Computed values

| compound | space group | method | lowest optical-branch frequency at the BZ center (negative for an imaginary mode) [1/cm] |
|---|---|---|---|
| cubic TaWMoAl | F-43m, #216 | SevenNet-l3i5 (machine-learned potential) | 115.2 |
| antifluorite dilithium sulfide | - | PET-OMAD-S (machine-learned potential) | 331.2 |